DFT results

1. Lu2AgCuS4 (space group Pm): RPBE unit cell volume (Z = 1) 178.8 Å³, volume per atom 22.35 Å³
2. TiAg2Sb (space group P4/mmm): PBEsol unit cell volume (Z = 1) 71.80 Å³
3. AgGa2Te3I (space group Cm): r2SCAN+rVV10 unit cell volume 454.6 Å³, number of atoms in the cell 14
4. Ag2GeTe2Se (space group Cmc21): r2SCAN conventional cell volume (Z = 4) 705.4 Å³
5. Hg3S2Se (space group P3m1): SevenNet-l3i5 (machine-learned potential) unit cell volume (Z = 2) 339.9 Å³
6. CsVO3 (space group Pbcm): rev-vdW-DF2 unit cell volume (Z = 4) 383.4 Å³
7. CaMg2AlN3 (space group P63/mmc): r2SCAN volume of the unit cell 171.5 Å³, number of atoms in the cell 14, volume per atom 12.25 Å³
8. UNi2Ge2 (space group I4/mmm): r2SCAN (remark: doubtful) unit cell volume (10 atoms) 161.2 Å³
9. Si2GeN4 (space group P21/m): LDA volume of the conventional unit cell (14 atoms) 152.7 Å³, volume per atom 10.90 Å³
10. Ni5Au (space group P4/mmm): MS0 unit cell volume 69.38 Å³, number of atoms in the cell 6
11. KZnCrTe3 (space group P21/m): r2SCAN+rVV10 unit cell volume 354.0 Å³, number of atoms in the cell 12, volume per atom 29.50 Å³
12. Sr3GaGe3 (space group C2/m): r2SCAN unit cell volume (28 atoms) 751.5 Å³, volume per atom 26.84 Å³
13. WNiIrCo (space group Ama2): MACE-MPA-0 (machine-learned potential) unit cell volume (16 atoms) 206.2 Å³
14. CoNiP (space group P4/nmm): MACE-MPA-0 (machine-learned potential) cell volume (6 atoms) 65.22 Å³
15. SnS3 (space group P3121): r2SCAN+rVV10 volume of the unit cell 414.1 Å³, number of formula units Z 3, volume per atom 34.51 Å³
16. Si4CGe3 (space group P-4m2): r2SCAN-L unit cell volume (Z = 1) 145.1 Å³